crystal & space group & case & theory & remark & result \\
\hline
Ag1 In3 Sb2 Te2 & P-4m2 & at 300 K & r2SCAN+rVV10 & - & phononic part of the thermal conductivity for heat flow along the crystallographic a axis 3.0 W m-1 K-1; κL along b 3.0 W m-1 K-1; lattice thermal conductivity along the c axis 1.8 W m-1 K-1 \\
Li1 Na3 Sb2 Se6 & C2/m & - & DFT (r2SCAN) & - & distance between the nearest antimony and selenium atoms 2.77 angstrom; distance between the nearest lithium and selenium atoms 2.79 angstrom; distance between the nearest sodium and selenium atoms 2.95 angstrom \\
Al5 Ni2 Ru3 & P2/m & -0.75% biaxial strain in the (001) plane & MACE-MPA-0 (machine-learned potential) & - & ΔE vs. the undeformed cell 1.565 meV atom⁻¹; average of the two in-plane principal stresses (tension taken as positive) -2.591 GPa \\
Cs3 O4 Re1 & I-42m & - & r2SCAN+D3(BJ) & - & calculated band gap 2.32 eV \\
C14H14Cl2N4Zn & P21 & (10-1) face, terminated by H over H & r2SCAN+rVV10 & - & shift of the outer H atoms toward the vacuum, relative to the slab midplane 0.12 angstrom \\
Li8 Nb7 O24 Ta1 & R3 & Ti dopant on a Ta site & the study of a defect (r2SCAN, against HSE06's band edges) & - & defect formation enthalpy at mid-gap EF under the growth conditions most favourable to the defect 0.52 eV \\
Bi2 Br1 I1 Se2 & Pm & - & HSE06+D3 & - & lattice constant a 6.671 angstrom; b-axis length 4.191 angstrom; unit-cell edge length c 7.439 angstrom; volumetric mass density 6.249 g/cm3; ⟨dNN⟩ 2.902 angstrom; angle between the a and c axes of the conventional cell 90.84 ° \\
O4 Sc1 Y1 & Cm & - & hybrid DFT (HSE06) & - & calculated band gap 5.45 eV \\
CdSe(110) [F-43m]/CdSnAs2(110) [I-42d] interface & - & - & r2SCAN+rVV10 & not checked against measurements & valence band lineup (film measured from the substrate) -0.70 eV; conduction band lineup (film measured from the substrate) 0.21 eV \\
Li(100) [Im-3m] on a HfZrO4(001) [P21] [ferroelectric hafnia (100)] substrate & - & - & r2SCAN+rVV10 & - & shortest nearest-neighbor distance across the interface 1.87 angstrom; interface dipole -0.69 eV \\
Ca4 Ni1 O5 & P4/nmm & - & r2SCAN+U & - & cell volume per atom 12.9 Å3/atom \\
zinc-blende GaAs & - & diffusion of interstitial Al, q = +1 & RPA+ on r2SCAN's orbitals & - & Em (3D) 1.42 eV \\